Calculated properties

r2SCAN+rVV10 run on monoclinic KS3 [P21/c] finished: unit cell volume (32 atoms) = 851.2 Å³
PBEsol run on rhombohedral Th2N2ClF [R3m] finished: cell volume (hexagonal axes) = 331.6 Å³, number of atoms in the cell = 18, volume per atom = 18.42 Å³
PBEsol run on hexagonal LiNi2Si [P63/mmc] finished: unit cell volume = 95.04 Å³, number of formula units Z = 2, volume per atom = 11.88 Å³
PBE+U run on orthorhombic EuCu2Zn3 [Pnma] finished: unit cell volume (24 atoms) = 436.6 Å³, volume per atom = 18.19 Å³
r2SCAN run on In8As5Sb3 [R3m] finished: unit-cell volume (hexagonal axes, 48 atoms) = 1487 Å³
r2SCAN+rVV10 run on ScHSSe [Cmc21] finished: unit-cell volume = 347.3 Å³, number of atoms in the cell = 16, volume per atom = 21.71 Å³
r2SCAN+D3(BJ) run on C4H9N7 [P21/m] finished: unit cell volume (Z = 2) = 352.4 Å³
r2SCAN+D3(BJ) run on CaRhSiN [P4/nmm] finished: cell volume (8 atoms) = 123.3 Å³
revPBE+D3(BJ) run on fluorite-type magnesium fluoride finished: unit cell volume (12 atoms) = 126.0 Å³
r2SCAN run on α-cesium bifluoride [I4/mcm] finished: unit cell volume = 292.3 Å³, number of formula units Z = 4
PBEsol run on orthorhombic Au4Li3 [Immm] finished: cell volume = 212.2 Å³, number of atoms in the cell = 14
r2SCAN run on In2Ga4O9 [P-3c1] finished: volume of the conventional unit cell (30 atoms) = 318.9 Å³, volume per atom = 10.63 Å³
PET-OMat-S (machine-learned potential) run on AuCuSn2 [Pnnm] finished: cell volume V (Z = 2) = 174.1 Å³
r2SCAN run on rhombohedral Mg3POBr [R3m] finished: conventional cell volume (hexagonal axes, 18 atoms) = 325.3 Å³, volume per atom = 18.07 Å³
r2SCAN run on triclinic SrCl4 [P-1] finished: cell volume = 292.4 Å³, number of atoms in the cell = 10
HSEsol run on triclinic Sc4OsBrCl3 [P-1] finished: unit cell volume (18 atoms) = 394.2 Å³
rev-vdW-DF2 run on PtSTe [P3m1] finished: conventional cell volume (6 atoms) = 134.2 Å³, volume per atom = 22.37 Å³
HSE06 run on tetragonal TaW5Mo2 [I4/mmm] finished: volume of the conventional unit cell = 254.6 Å³, number of atoms in the cell = 16
PET-OMAD-S (machine-learned potential) run on wurtzite InN [P63mc] finished: volume of the conventional unit cell (4 atoms) = 62.13 Å³, volume per atom = 15.53 Å³
r2SCAN run on Sr2Fe4GeP3 [Amm2] finished: unit cell volume = 363.0 Å³, number of formula units Z = 2, volume per atom = 18.15 Å³
SevenNet-0 (machine-learned potential) run on monoclinic La2CrMoO8 [C2] finished: unit-cell volume (24 atoms) = 332.5 Å³
r2SCAN+D3(BJ)-ATM run on H8NC3Cl [P21/c] finished: unit cell volume = 480.1 Å³, number of atoms in the cell = 52
PBEsol run on hexagonal ZrRu6P4 [P-6m2] finished: volume of the unit cell (Z = 1) = 148.1 Å³
r2SCAN run on RbMgInO3 [Cmcm] finished: cell volume V (Z = 4) = 352.8 Å³, volume per atom = 14.70 Å³